We ran r²SCAN on β-NaFeO2-type ZnGeN2 and found that its longest distance from Ge to its first shell of neighbours is 1.869 Å.